Simulation summary

* Na2Ag2BaSe3 (space group P-4m2, no. 115), element: Ba: PET-MAD, harmonic (on a structure that the potential relaxed and DFT didn't) edge ratio ν_high/ν_low of the lowest-lying vibrational band gap predicted by an ML potential (1 for a gapless spectrum) 1.3, MLIP zero-point energy E_ZPE 21.9 meV atom⁻¹, vibrational entropy at 298 K from a machine-learning potential 349.6 J/(mol K), harmonic heat capacity at 298 K by a learned potential 192.8 J/(mol K), average vibrational frequency of Ba from a machine-learning potential 58 cm^-1, one-dimensional root-mean-square displacement of barium at 298 K (MLIP) 0.155 angstrom
* CsCuS (space group Cmcm, no. 63), element: Cu: PET-OMAD, harmonic (on a structure that the potential relaxed and DFT didn't) edge ratio ν_high/ν_low of the lowest-lying vibrational band gap predicted by an ML potential (1 for a gapless spectrum) 1.48, MLIP zero-point energy E_ZPE 25.2 meV atom⁻¹, vibrational entropy at 298 K from a machine-learning potential 135.0 J/(mol K), harmonic heat capacity at 298 K by a learned potential 70.5 J/(mol K), average vibrational frequency of Cu from a machine-learning potential 145 cm^-1, one-dimensional root-mean-square displacement of copper at 298 K (MLIP) 0.154 angstrom
* AuAlGeSe4 (space group Pc, no. 7), element: Au: a learned potential, harmonic, on a structure that the potential relaxed and DFT didn't edge ratio ν_high/ν_low of the lowest-lying vibrational band gap predicted by an ML potential (1 for a gapless spectrum) 1.21, MLIP zero-point energy E_ZPE 31.8 meV atom⁻¹, vibrational entropy at 298 K from a machine-learning potential 262.5 J/(mol K), average vibrational frequency of Au from a machine-learning potential 50 cm^-1, one-dimensional root-mean-square displacement of gold at 298 K (MLIP) 0.219 angstrom
* SnNb3S6 (space group R-3m, no. 166): PET-OMat, harmonic (on a structure that the potential relaxed and DFT didn't) edge ratio ν_high/ν_low of the lowest-lying vibrational band gap predicted by an ML potential (1 for a gapless spectrum) 1.16, MLIP zero-point energy E_ZPE 40.7 meV atom⁻¹, vibrational entropy at 298 K from a machine-learning potential 291 J/(mol K), harmonic heat capacity at 298 K by a learned potential 224 J/(mol K)
* LiBaSrAu (space group Pmmn): PET-OMAD, harmonic, on a structure that the potential relaxed and DFT didn't edge ratio ν_high/ν_low of the lowest-lying vibrational band gap predicted by an ML potential (1 for a gapless spectrum) 2.38, MLIP zero-point energy E_ZPE 21.1 meV atom⁻¹, vibrational entropy at 298 K from a machine-learning potential 192.4 J/(mol K)
* RbYTe4 (space group P4/nbm, no. 125), element: Rb: a learned potential, harmonic, on a structure that the potential relaxed and DFT didn't edge ratio ν_high/ν_low of the lowest-lying vibrational band gap predicted by an ML potential (1 for a gapless spectrum) 1.25, MLIP zero-point energy E_ZPE 18.9 meV atom⁻¹, vibrational entropy at 298 K from a machine-learning potential 273.6 J/(mol K), average vibrational frequency of Rb from a machine-learning potential 71 cm^-1, one-dimensional root-mean-square displacement of rubidium at 298 K (MLIP) 0.150 angstrom
* Ba4CdZnP4 (space group Cm, no. 8): a learned potential, harmonic, on a structure that the potential relaxed and DFT didn't edge ratio ν_high/ν_low of the lowest-lying vibrational band gap predicted by an ML potential (1 for a gapless spectrum) 1.16, MLIP zero-point energy E_ZPE 27.0 meV atom⁻¹, vibrational entropy at 298 K from a machine-learning potential 383 J/(mol K)
* NiGa (space group P6/mmm, no. 191): a learned potential, harmonic, on a structure that the potential relaxed and DFT didn't edge ratio ν_high/ν_low of the lowest-lying vibrational band gap predicted by an ML potential (1 for a gapless spectrum) 1, MLIP zero-point energy E_ZPE 34.3 meV atom⁻¹, vibrational entropy at 298 K from a machine-learning potential 61.6 J/(mol K)
* LiCoP (space group P4/nmm, no. 129): a learned potential, harmonic, on a structure that the potential relaxed and DFT didn't edge ratio ν_high/ν_low of the lowest-lying vibrational band gap predicted by an ML potential (1 for a gapless spectrum) 1.05, MLIP zero-point energy E_ZPE 52.2 meV atom⁻¹, vibrational entropy at 298 K from a machine-learning potential 63.6 J/(mol K)
* LiSrBi (space group F-43m, no. 216), element: Sr: PET-MAD, harmonic (on a structure that the potential relaxed and DFT didn't) edge ratio ν_high/ν_low of the lowest-lying vibrational band gap predicted by an ML potential (1 for a gapless spectrum) 1.2, MLIP zero-point energy E_ZPE 23.0 meV atom⁻¹, vibrational entropy at 298 K from a machine-learning potential 130.2 J/(mol K), harmonic heat capacity at 298 K by a learned potential 72.0 J/(mol K), average vibrational frequency of Sr from a machine-learning potential 108 cm^-1, one-dimensional root-mean-square displacement of strontium at 298 K (MLIP) 0.153 angstrom
* SrSi4O9 (space group P-6c2, no. 188), element: Sr: PET-MAD, harmonic (on a structure that the potential relaxed and DFT didn't) edge ratio ν_high/ν_low of the lowest-lying vibrational band gap predicted by an ML potential (1 for a gapless spectrum) 1.03, MLIP zero-point energy E_ZPE 95.4 meV atom⁻¹, vibrational entropy at 298 K from a machine-learning potential 206 J/(mol K), harmonic heat capacity at 298 K by a learned potential 218 J/(mol K), average vibrational frequency of Sr from a machine-learning potential 97 cm^-1, one-dimensional root-mean-square displacement of strontium at 298 K (MLIP) 0.111 angstrom
* SnOH2Cl2 (space group P212121, no. 19): a learned potential, harmonic, on a structure that the potential relaxed and DFT didn't edge ratio ν_high/ν_low of the lowest-lying vibrational band gap predicted by an ML potential (1 for a gapless spectrum) 1.06, MLIP zero-point energy E_ZPE 125.9 meV atom⁻¹, vibrational entropy at 298 K from a machine-learning potential 167.4 J/(mol K)
* TaNiH2 (space group Cmcm, no. 63), element: H: a learned potential, harmonic, on a structure that the potential relaxed and DFT didn't edge ratio ν_high/ν_low of the lowest-lying vibrational band gap predicted by an ML potential (1 for a gapless spectrum) 1.05, MLIP zero-point energy E_ZPE 136.4 meV atom⁻¹, vibrational entropy at 298 K from a machine-learning potential 73.2 J/(mol K), average vibrational frequency of H from a machine-learning potential 1312 cm^-1, one-dimensional root-mean-square displacement of hydrogen at 298 K (MLIP) 0.125 angstrom
* BiTeO3F (space group P21, no. 4): a learned potential, harmonic, on a structure that the potential relaxed and DFT didn't edge ratio ν_high/ν_low of the lowest-lying vibrational band gap predicted by an ML potential (1 for a gapless spectrum) 1.33, MLIP zero-point energy E_ZPE 54.6 meV atom⁻¹, vibrational entropy at 298 K from a machine-learning potential 157.2 J/(mol K)
* RbNi4O8 (space group C2/m, no. 12), element: Ni: a learned potential, harmonic, on a structure that the potential relaxed and DFT didn't edge ratio ν_high/ν_low of the lowest-lying vibrational band gap predicted by an ML potential (1 for a gapless spectrum) 1, MLIP zero-point energy E_ZPE 77.3 meV atom⁻¹, vibrational entropy at 298 K from a machine-learning potential 216 J/(mol K), average vibrational frequency of Ni from a machine-learning potential 357 cm^-1, one-dimensional root-mean-square displacement of nickel at 298 K (MLIP) 0.073 angstrom
* CsBaBi (space group P4/nmm, no. 129), element: Cs: PET-MAD, harmonic (on a structure that the potential relaxed and DFT didn't) edge ratio ν_high/ν_low of the lowest-lying vibrational band gap predicted by an ML potential (1 for a gapless spectrum) 1, MLIP zero-point energy E_ZPE 10.7 meV atom⁻¹, vibrational entropy at 298 K from a machine-learning potential 180.9 J/(mol K), harmonic heat capacity at 298 K by a learned potential 74.1 J/(mol K), average vibrational frequency of Cs from a machine-learning potential 37 cm^-1, one-dimensional root-mean-square displacement of cesium at 298 K (MLIP) 0.252 angstrom